{"compound": "Mg-Au-Zn compound MgAu6Zn5", "space_group": "Immm, #71", "method": "r2SCAN", "E_form [eV atom⁻¹]": -0.29}
{"compound": "cesium cadmium neptunium selenide CsCdNpSe3", "space_group": "Cmcm, #63", "method": "r²SCAN+rVV10", "N_v at 300 K [cm^-3]": 1.2e+20, "VB1–VB2 splitting in the spin channel of the VBM [eV]": 0.00, "energy separation between the spin-up and spin-down valence-band maxima [eV]": 1.63}
{"compound": "Pd-In-Ga compound Pd2InGa", "space_group": "P4/mmm, #123", "method": "r2SCAN", "imaginary part of the interband dielectric function at 0.5 eV": 27, "imaginary part of the interband dielectric function at 0.75 eV": 11, "imaginary part of the interband dielectric function at 1 eV": 6.2, "imaginary part of the interband dielectric function at 1.25 eV": 7.3, "imaginary part of the interband dielectric function at 1.5 eV": 8.6, "imaginary part of the interband dielectric function at 2 eV": 12}
{"compound": "lanthanum bismuth chromium oxide LaBi3Cr4O12", "space_group": "Pm, #6", "method": "r²SCAN+U", "net magnetic moment μ [μB/atom]": 0.00}
{"compound": "NH4InCl4", "space_group": "I4_1/a, #88", "method": "r²SCAN+rVV10", "principal EFG component V_zz at the N site [×10²¹ V/m²]": 0.07, "η_Q(N)": 0.00, "absolute value of the nuclear quadrupole coupling constant of nitrogen [MHz]": 0.035, "frequency of the uppermost N NQR line [MHz]": 0.026, "principal EFG component V_zz at the H site [×10²¹ V/m²]": 3.05, "η_Q(H)": 0.01}
{"compound": "Sc-Pd-Cu compound Sc6Pd5Cu", "space_group": "Immm, #71", "method": "r2SCAN", "N(E_F) [per eV per atom]": 0.66}
{"compound": "LiGa(SO4)2", "space_group": "C2/m", "method": "r²SCAN shifted to the HSE06 gap", "direct absorption onset at α = 1 μm⁻¹ [eV]": 7.40, "theoretical onset energy in excess of the band gap E_g [eV]": 0.93, "direct absorption onset at α = 10 μm⁻¹ [eV]": 7.77, "α_direct at λ = 589 nm [per μm]": 0.00, "photovoltaic efficiency limit of a 0.5 μm film from direct optical transitions [%]": 0.0}
{"compound": "Hf-Ti compound HfTi2", "space_group": "P6/mmm, #191", "method": "r²SCAN + SOC", "anisotropy constant K [MJ/m³]": 1.04, "magnetocrystalline anisotropy energy [meV per magnetic atom]": 0.19}
{"compound": "Ti-Bi compound TiBi", "space_group": "P6_3/mmc, #194", "method": "r2SCAN", "imaginary part of the interband dielectric function at 0.5 eV": 37, "imaginary part of the interband dielectric function at 0.75 eV": 32, "imaginary part of the interband dielectric function at 1 eV": 25, "imaginary part of the interband dielectric function at 1.25 eV": 21, "imaginary part of the interband dielectric function at 1.5 eV": 16, "imaginary part of the interband dielectric function at 2 eV": 18}
{"compound": "Y-Ag-Al compound Y3Ag4Al4", "space_group": "Immm, #71", "method": "r2SCAN", "mean Bader charge on yttrium atoms [e]": 1.62, "mean Bader charge on silver atoms [e]": -1.40, "mean Bader charge on aluminum atoms [e]": 0.19}
{"compound": "Ti-Mn-Ru compound Ti4MnRu5", "space_group": "P4/mmm, #123", "system": "99Ru Mössbauer spectroscopy", "method": "r2SCAN", "⟨δ⟩ relative to Ru metal [mm/s]": -0.02}
{"compound": "C9H7BN10", "space_group": "P-1", "method": "r²SCAN+rVV10 shifted to the HSE06 gap", "static refractive index n(0)": 1.89, "ε_∞": 3.56, "n(589 nm)": 1.96, "long-wavelength birefringence": 0.146, "optical birefringence at 589 nm": 0.190, "Abbe number (ν_d)": 16}
{"compound": "barium actinium uranium arsenide Ba3Ac2UAs6", "space_group": "C2/m, #12", "method": "HSE06", "theoretical bandgap energy [eV]": 1.12}
{"compound": "cesium lead cobalt chloride CsPbCo2Cl8", "space_group": "R-3, #148", "method": "r²SCAN+U+rVV10", "closest Co–Cl contact distance [Å]": 2.20, "closest Pb–Cl contact distance [Å]": 2.78, "closest Cs–Cl contact distance [Å]": 3.63}
{"compound": "A15 Ti3Ir", "system": "(100) surface, outermost layer Ti2Ir, subsurface Ti and, on the other side, outermost layer Ti, subsurface Ti2Ir", "method": "r2SCAN", "mean surface energy γ [J m⁻²]": 2.28, "tensile surface stress averaged over both faces and all in-plane directions [N/m]": 1.6}
{"compound": "Fe2Ga2S5", "space_group": "P-3m1", "system": "-1.2% uniaxial strain along [11-20]", "method": "r²SCAN+rVV10", "remark": "not the ground state", "volume per atom [A^3/atom]": 18.9}